hafnium zirconium oxide Hf3ZrO (Pm-3m, no. 221) by r2SCAN meta-GGA => calculated band gap with spin-orbit coupling 0.00 eV
3C-silver by MACE-MPA-0 (machine-learned potential) => bulk modulus 82 GPa [expt.: bulk modulus 101 GPa (fcc, 298 K)]
Mg3IrGa3Ge2 (P-62m) by r2SCAN meta-GGA => field gradient Vzz (Mg) -1.11 ×10²¹ V/m², field gradient's asymmetry (Mg) 0.12, quadrupole coupling size (Mg) 5.32 MHz, highest NQR line (Mg) 1.59 MHz, field gradient Vzz (Ga) -5.61 ×10²¹ V/m², field gradient's asymmetry (Ga) 0.81
FeCoNi10 intermetallic (C2/m, no. 12) by DFT (PBEsol) => volume 10.4 Å³ per atom